Calculated properties

Task: estimate the DFT-r2SCAN result for RhPTe [P2$_1$/c].
Answer: volume 19.3 Å³ per atom

Q: What does DFT-r2SCAN give for PbFCl-type NdSeF (at 300 K)?
A: The lattice thermal conductivity (a) is 4.8 W/(m K), the lattice thermal conductivity (b) is 4.8 W/(m K) and the lattice thermal conductivity (c) is 3.9 W/(m K).

Task: estimate the DFT-r2SCAN result for ordered Rb$_{1.5}$Na$_{0.5}$RuO$_4$ [P$\bar{3}$m1].
Answer: bulk modulus 30 GPa

Q: What does DFT-r2SCAN give for Mg$_3$Ag$_2$Ga$_4$ [C2/m]?
A: The nearest neighbours (Ga–Ga) is 2.53 Å, the nearest neighbours (Ag–Ga) is 2.57 Å and the nearest neighbours (Mg–Ga) is 2.84 Å.

Task: estimate the DFT-r2SCAN result for Pd5Cu3 [P63/mcm].
Answer: density of states within about 0.4 eV of the Fermi level 1.044 states/eV per atom and energy relative to the P4/mmm structure 120.8 meV/atom

Task: estimate the r²SCAN with HSE06 band edges result for a P dopant on a Si site (PSi) in orthorhombic MgSiO$_3$ perovskite.
Answer: transition level above valence band (+1/-1) 5.64 eV and transition level below conduction band (+1/-1) 2.29 eV

Task: estimate the DFT-HSE06 result for BaSr3Ca2S6 [Cm].
Answer: hole mass (harmonic mean over directions) 0.534 m_e and energy of mixing from Ba2CaS3 and Sr2CaS3 in the P-3m1 structure 7.466 meV/atom

Q: What does DFT-r2SCAN give for Ti$_{12}$NiZn$_3$ [P4/mmm]?
A: The electrons per atom (filled shells, Ti 3d) is 3.0, the band centre from the Fermi level (filled shells, Ti 3d) is -1.21 eV, the electrons per atom (filled shells, Ni 3d) is 8.7, the band centre from the Fermi level (filled shells, Ni 3d) is -2.10 eV, the electrons per atom (filled shells, Zn 3d) is 9.9 and the band centre from the Fermi level (filled shells, Zn 3d) is -6.96 eV.

Task: estimate the PET-OMAD-S (machine-learned potential) result for YTa$_2$Ru$_3$ [P4/mmm].
Answer: lowest optical phonon at the zone centre (negative if imaginary) 65.92 cm⁻¹

Q: What does r²SCAN+rVV10 give for Pnma Ni2Si(001) on P42/mnm RuO2(100)?
A: The work of separation is 2.94 J/m², the shortest distance across is 1.64 Å and the contact potential is -0.85 eV.

Q: What does DFT-r2SCAN give for Zr3Rh4Ge2Si2 [Immm]?
A: The mean interband ε2 from 800 to 2500 nm is 25.

Q: What does DFT-r2SCAN give for ordered Sn$_{0.5}$Ge$_{0.5}$O$_2$ [I4$_1$md] (at 300 K)?
A: The lattice thermal conductivity is 17 W/(m K), the isotopically pure lattice thermal conductivity is 18 W/(m K), the lattice thermal conductivity in 100 nm grains is 10 W/(m K), the lattice thermal diffusivity is 6.2 mm²/s, the isochoric heat capacity is 2.77 MJ/(m³ K) and the heat capacity weighted anharmonic linewidth percent of frequency is 1.3.

Q: What does PET-MAD-S 1.6 (machine-learned potential) give for SrCaZnS3 [Cmcm] (remark: without LO-TO splitting)?
A: The highest zone-center phonon frequency is 322 cm⁻¹.

Q: What does DFT-r2SCAN give for a (110)-oriented surface of Ru$_2$IrSi$_3$ [P4/mmm] (10.4 Å film)?
A: The density of states within about 0.2 eV of the Fermi level is 0.277 states/eV per atom.

Task: estimate the BEEF-vdW result for a (100)-oriented surface of Ag$_2$Al [C2/c] (3.5 Å film) (remark: doubtful: it includes the strain energy of another functional's geometry).
Answer: surface energy 0.95 J/m²

Q: What does r²SCAN+rVV10 give for cubic ScB$_{12}$ (110) on a monoclinic Mg$_3$P$_2$O$_8$ (011) substrate?
A: The shortest distance across is 1.49 Å and the interface dipole is 0.88 eV.

Q: What does DFT-r2SCAN give for LaRh$_2$In$_2$ [P4/nmm]?
A: The nearest neighbours (Rh–In) is 2.59 Å and the nearest neighbours (La–Rh) is 3.34 Å.

Task: estimate the DFT-r2SCAN result for Ba$_2$Sc$_{12}$Pd$_{10}$CuSb$_{12}$S$_2$ [Pmm2].
Answer: calculated band gap 0.00 eV

Task: estimate the DFT-r2SCAN result for Sr2Cu9Al [Cmmm].
Answer: formation energy -0.09 eV per atom

Task: estimate the HSE06 + SOC result for KZnAs [P6$_3$/mmc].
Answer: undoped conductivity over relaxation time (a, 600 K) 5.3e-05 ×10¹⁸ per Ω m s, undoped conductivity over relaxation time (a, 900 K) 0.0043 ×10¹⁸ per Ω m s, undoped conductivity over relaxation time (c, 600 K) 1.4e-05 ×10¹⁸ per Ω m s and undoped conductivity over relaxation time (c, 900 K) 0.0012 ×10¹⁸ per Ω m s

Task: estimate the DFT-r2SCAN result for Cr3GaC2 [P63/mmc].
Answer: volume 10.9 Å³ per atom

Task: estimate the DFT-r2SCAN result for hexagonal Mn$_5$Si$_3$ [P6$_3$/mcm] (at 300 K).
Answer: median free path (heat carriers) 23 nm, median speed (heat carriers) 3.3 km/s and median lifetime (heat carriers) 7.5 ps

Task: estimate the DFT-r2SCAN result for IrSiS [P2$_1$].
Answer: volume 15.8 Å³ per atom

Q: What does DFT-r2SCAN give for Zr$_2$VMo [Fm$\bar{3}$m] (remark: not the ground state)?
A: The lowest optical phonon at the zone centre (negative if imaginary) is 137.8 cm⁻¹.

Task: estimate the DFT-r2SCAN result for Ba$_2$HoRuO$_6$ [Fm$\bar{3}$m].
Answer: highest mode slope 7.6 cm-1/GPa, highest mode Gruneisen parameter 1.50, least Gruneisen parameter of modes from 50 cm-1 -2.3 and bulk modulus 153 GPa

Task: estimate the r²SCAN+rVV10 result for FrHgPo [Immm].
Answer: calculated band gap 0.17 eV

Task: estimate the DFT-r2SCAN result for Ni5PdAl6 [Cmmm].
Answer: wavelength (dip in reflectance) 610 nm and reflectance (dip in reflectance) 30 %

Q: What does DFT-HSE06 give for N on O's site next to a vacancy of O in beta-Ga2O3 [C2/m]?
A: The binding energy (positive if they attract) (N_O(+1) + v_O(+2) → N_O–v_O(+3)) is -0.47 eV, the binding energy (positive if they attract) (N_O(0) + v_O(+2) → N_O–v_O(+2)) is 0.11 eV, the binding energy (positive if they attract) (N_O(-1) + v_O(+2) → N_O–v_O(+1)) is 1.17 eV and the binding energy (positive if they attract) (N_O(-1) + v_O(0) → N_O–v_O(-1)) is 0.28 eV.

Task: estimate the r²SCAN + SOC result for holes in GeSiSe$_3$ [C2/m] (remark: The undoped crystal's own electrons and holes change the coefficient by 10 μV/K or more up to 10¹⁸ per cm³ at 900 K, and the second set's often at heavier doping and lower temperature too. Those values hang on the gap, and on giving electrons and holes the same relaxation time. r2SCAN usually makes a gap too narrow. HSE06 gives these bands a gap of 1.55 eV).
Answer: Seebeck coefficient at 600 K (doping 1e+18 per cm³) 637 μV/K, Seebeck coefficient at 600 K (doping 1e+19 per cm³) 438 μV/K, Seebeck coefficient at 600 K (doping 1e+20 per cm³) 242 μV/K and Seebeck coefficient at 600 K (doping 1e+21 per cm³) 48 μV/K

Task: estimate the r²SCAN+rVV10 result for Cs$_2$LiLuCl$_6$ [Fm$\bar{3}$m].
Answer: elastic constant (C11) 42.9 GPa, elastic constant (C12) 19.0 GPa and elastic constant (C44) 18.0 GPa

Task: estimate the DFT-r2SCAN result for Fe$_6$Ge$_2$P [P$\bar{6}$2m].
Answer: density 7.88 g/cm³

Q: What does DFT-r2SCAN give for Zr$_2$MnAl$_3$ [P6$_3$/mmc]?
A: The quadrupole coupling size (Mn) is 8.42 MHz, the highest NQR line (Mn) is 2.32 MHz, the field gradient Vzz (Al) is -1.35 ×10²¹ V/m², the field gradient's asymmetry (Al) is 0.28, the quadrupole coupling size (Al) is 4.79 MHz and the highest NQR line (Al) is 1.42 MHz.